DFT results

SrAl2C2 (P-3m1)
functional: PET-MAD-S 1.6 (machine-learned potential)
C44: 101.4 GPa
VRH Poisson's ratio: 0.155
polycrystalline P-wave velocity: 8.056 km s⁻¹
aggregate shear-wave velocity V_S: 5.147 km s⁻¹
elastic Debye temperature θ_D: 694.7 K

CuF₇Li₃ (Cm, No. 8)
functional: HSE
calculated bandgap energy: 0.91 eV

BiO₄Te (C2, No. 5)
functional: r²SCAN
NLO coefficient d_powder: 1.98 pm/V
largest nonlinear optical coefficient d with fundamental and second harmonic polarised in the same direction: 3.34 pm/V
Miller δ: 0.025 pm/V

Ge₂Ru₂Y (I4/mmm, No. 139)
functional: r²SCAN
intrinsic resistivity at 300 K: 20.0 micro-ohm cm

a-Si₀.₆₅Al₀.₃₅OxNy (N/(N+O) = 0.53)
functional: r²SCAN+rVV10
remark: a learned potential made the glass
Cahill–Pohl κ_min at 300 K: 1.4 W m⁻¹ K⁻¹
Cahill–Pohl κ_min in the high-temperature limit: 2.0 W m⁻¹ K⁻¹
longitudinal wave velocity: 8.49 km s⁻¹
transverse sound velocity v_t: 4.83 km s⁻¹

GaIn₃N₅Sc (R3m, No. 160)
functional: rMS-RPBEl
conduction-band effective mass: 0.10 m0

BaCo₂O₇Si₂ (C2/c, No. 15), at 300 K
functional: r²SCAN+U
phonon frequency at 50% of cumulative κ_lat (grain size 100 nm): 43 cm-1
phonon frequency at 90% of cumulative κ_lat (grain size 100 nm): 177 cm-1

AlO₂Pd (P6₃/mmc, No. 194)
functional: r²SCAN
shear modulus: 104 GPa
Young modulus: 268 GPa
negative ratio of transverse to axial strain: 0.28
density ρ: 6.63 g/cm3
incompressibility K: 202 GPa
universal elastic anisotropy index: 1.9

BaAg2GeTe3S (P1)
functional: r²SCAN+rVV10
formation energy relative to the convex hull: 49 meV/atom
E_coh: 3.56 eV atom⁻¹
density ρ: 5.85 g/cm3
spin-orbit-corrected formation energy per atom: -0.655 eV atom⁻¹

Cl₈GaIn₅ (F4̄3m, No. 216)
functional: r²SCAN+rVV10
electron effective mass m_n* (density of states): 3.5 m0
300 K effective density of conduction-band states N_C: 1.6e+20 cm^-3
energy separation to the next conduction band: 0.21 eV
hole effective mass m_p*: 2.6 m0
hole DOS effective mass: 6.9 m0
valence band effective density of states N_v at 300 K: 4.6e+20 cm^-3

Li2SnSe3 (Cc), Sb on Sn's site, in the growth that favours it most
functional: r²SCAN+rVV10 with HSE06 band edges
defect formation energy of the +1 charge state for E_F at the valence band edge: -0.37 eV
defect formation energy of the 0 charge state for E_F at the valence band edge: 0.69 eV
defect formation energy of the -1 charge state for E_F at the valence band edge: 2.26 eV

K3PtHS2O6Cl2 (Cmc21)
functional: r²SCAN
3p orbital population per S atom (occupied states): 1.9
DOS-weighted average of E − E_VBM over occupied S 3p states: -6.59 eV
3p orbital population per Cl atom (occupied states): 5.6
DOS-weighted average of E − E_VBM over occupied Cl 3p states: -1.95 eV
2p orbital population per O atom (occupied states): 4.9
DOS-weighted average of E − E_VBM over occupied O 2p states: -3.06 eV

Al5AsSb4 (R3m), at 1.5 GPa
functional: HSEsol
calculated bandgap energy: 1.20 eV

CdF₄Rb₂ (I4/mmm, No. 139)
functional: HSE
calculated smallest valence-to-conduction band gap at the same k-point: 7.014 eV

Ga₃IrSc₃Si₂ (P6̄2m, No. 189)
functional: r²SCAN
σ_abs/V for a small spherical nanoparticle in water at λ = 400–700 nm: 9.0 μm²/μm³
σ_abs/V for a small spherical nanoparticle in water at λ = 700–1350 nm: 3.7 μm²/μm³

AgTiZn (P4/nmm, No. 129)
functional: r²SCAN
remark: metallic, and in good metals electrons carry most of the heat
Pugh ratio (K/G): 2.78
speed of sound (longitudinal): 4.61 km s⁻¹
transverse acoustic velocity: 2.27 km s⁻¹
mean sound speed: 2.55 km s⁻¹
T_D: 301 K
minimum lattice contribution to the thermal conductivity: 0.80 W m⁻¹ K⁻¹

CaCl₆MoTl (P3̄1c, No. 163)
functional: r²SCAN+U+rVV10
largest on-site spin moment (sphere-integrated): 2.16 Bohr magnetons

Ho₂Ni₂Sn (P4/mbm, No. 127)
functional: r²SCAN
ε_2 at 3 eV excluding the intraband (Drude) term: 12
ε_2 at 5 eV excluding the intraband (Drude) term: 7.1

AgBF₄I (C2/m, No. 12)
functional: r²SCAN+rVV10
4d orbital population per Ag atom (occupied states): 9.8
DOS-weighted average of E − E_VBM over occupied Ag 4d states: -2.09 eV
2p orbital population per B atom (occupied states): 0.8
DOS-weighted average of E − E_VBM over occupied B 2p states: -6.97 eV
5p orbital population per I atom (occupied states): 4.9
DOS-weighted average of E − E_VBM over occupied I 5p states: -2.13 eV

GaInMg₆Sr (P4mm, No. 99)
functional: PBEsol+D3(BJ)
calculated bandgap energy: 0.00 eV

Li5Cl4F (R-3m)
functional: r²SCAN
directionally averaged hole effective mass (harmonic mean): 1.462 m0

Co₇CuTa₃Ti (P3m1, No. 156), Ni substituting for Co (NiCo) (next to 6 Co), 1 in 21
functional: GGA-PBEsol
density of states N(E) averaged over approximately E_F ± 0.4 eV: 1.349 states/eV per atom
degree of spin polarisation around E_F: -8.32 %
total spin magnetic moment of the cell: 5.433 Bohr magnetons
maximum spin magnetic moment on a single atom: 0.776 Bohr magnetons

Co₂IrSc₅ (I4/mcm, No. 140)
functional: r²SCAN
N(E_F) with SOC: 0.64 per eV per atom
cohesive energy with SOC: 4.89 eV atom⁻¹

Au8AlSn2 (C2/m)
functional: r²SCAN
ε_2 at 3 eV excluding the intraband (Drude) term: 7.4
ε_2 at 5 eV excluding the intraband (Drude) term: 4.6